DFT results

- Y3N2 (R-3m): r²SCAN+rVV10 E_f -1.6 eV per atom
- C₄H₇N₃Se₂ (P2₁/c): r²SCAN+rVV10 E_f 0.0 eV per atom
- Li3Tc2O6 (C2/m): DFT-r2SCAN E_f -1.9 eV per atom
- Ru₂BC (P-6m2), 3:3 superlattice: MS-PBEl E_f 0.2 eV per atom